Task: estimate the r2SCAN+rVV10 result for P63/mmc Li3As(0001) on P63/m Si3N4(10-10).
Answer: work of separation 2.21 J/m², shortest distance across 1.86 Å and interface dipole -2.60 eV

Task: estimate the HSE06 result for Br12Cs4Mn3Tl in #229.
Answer: sizes of the largest moments within atomic spheres (Mn) 4.44 μB and sizes of the largest moments within atomic spheres (Tl) 0.21 μB

Q: What does r2SCAN give for AgAl3Ga4 in #12?
A: The formation energy is 0.1 eV/atom.

Q: What does r2SCAN give for Y7Au2Se2 in Imm2?
A: The states at the Fermi level per eV per atom of its element (Y 4d) is 0.74, the states at the Fermi level per eV per atom of its element (Au 5d) is 0.075 and the states at the Fermi level per eV per atom of its element (Se 4p) is 0.037.

Task: estimate the r2SCAN result for CaMg5P4 in #164 (calculated at 300 K).
Answer: cubic forces at classical thermal displacements percent of harmonic 19, four phonon percent of heat carrying phonons scattering 15 and tunnelling percent of conductivity 10

Task: estimate the r2SCAN+rVV10 with HSE06 band edges result for Ge vacancy in LaInGeS4 in P21 (in the growth that favours it most).
Answer: formation energy with Fermi level at valence band top (charge -4) 6.93 eV

Task: estimate the rVV10 result for a free-standing 2D crystal of InSb2Se (parallel-stacked bilayer, Sb on top of In).
Answer: density of states within about 0.2 eV of the Fermi level 0.413 states/eV per atom and binding energy of the two layers 0.567 J/m²

Q: What does r2SCAN+rVV10 give for gold(111) on top of niobium monoboride (010), coincidence cell 3?
A: The work of separation is 3.57 J/m², the shortest distance across is 2.70 Å and the contact potential is 1.16 eV.

Task: estimate the r2SCAN with HSE06 band edges result for a H interstitial (H_i) in CoO6ScSm2 in #14.
Answer: emission width at 300 K (hole capture at charge 0) 0.70 eV

Task: estimate the r2SCAN result for CuGa5Ti4 in #83.
Answer: colour CIELAB (L*) 76, colour CIELAB (a*) 1, colour CIELAB (b*) 2 and colour CIELAB (C*) 2

Q: What does HSE06 give for La substituting for Ca (La_Ca) in titanite (calcium titanium silicate) in #15 (remark: further charges may be stable)?
A: The transition level above valence band (+1/0) is 4.13 eV and the transition level below conduction band (+1/0) is 0.56 eV.

Task: estimate the r2SCAN result for AuIn6Sr in #123.
Answer: interband ε2 (0.5 eV) 58, interband ε2 (0.75 eV) 38, interband ε2 (1 eV) 32, interband ε2 (1.25 eV) 29, interband ε2 (1.5 eV) 30 and interband ε2 (2 eV) 24